Calculated properties

## La2AuAl [P4/mmm, tetragonal]
DFT-r2SCAN results
shear modulus μ: 24.3 GPa
modulus of elasticity in tension: 64.1 GPa
negative ratio of transverse to axial strain: 0.32
volumetric mass density: 7.62 g cm⁻³
bulk modulus B: 58.9 GPa
universal anisotropy index A^U: 0.48

## MgZn2Se3 [Cc, monoclinic]
DFT-r2SCAN results
shear modulus μ: 24.5 GPa
modulus of elasticity in tension: 64.6 GPa
negative ratio of transverse to axial strain: 0.32
volumetric mass density: 4.54 g cm⁻³
bulk modulus B: 59.3 GPa
universal anisotropy index A^U: 0.88

## Sr4Rh2TiO9 [P321, trigonal]
DFT-r2SCAN results
shear modulus μ: 56.8 GPa
modulus of elasticity in tension: 147 GPa
negative ratio of transverse to axial strain: 0.29
volumetric mass density: 5.78 g cm⁻³
bulk modulus B: 115 GPa
universal anisotropy index A^U: 0.29

## SrSc5Ru4 [P4/nmm]
DFT-r2SCAN results
shear modulus μ: 25 GPa
modulus of elasticity in tension: 64 GPa